Computed values

crystal  space group  theory  result
Co₇CuAg₂  #38  PBEsol+DMFT  electronic heat capacity coefficient γ 199.3 mJ/(mol K²)
Ta₃TiC₂  #6  PBEsol+DMFT  electronic heat capacity coefficient γ 10.434 mJ/(mol K²)
Pd₄PtAg₅  #2  DFT (r2SCAN)  energy above hull 18 meV/atom; cohesive energy 3.70 eV/atom; states at Fermi level 0.50 per eV per atom; unenhanced Sommerfeld coefficient 11.8 mJ/(mol K²); density 12.03 g/cm³; formation energy with spin-orbit coupling -0.056 eV/atom
Cs4Pr6C2I13  I41/amd  r2SCAN+rVV10  energy above hull 18 meV/atom; states at Fermi level 0.09 per eV per atom; unenhanced Sommerfeld coefficient 5.2 mJ/(mol K²); density 4.96 g/cm³; net moment without 4f moments 0.98 μB per formula unit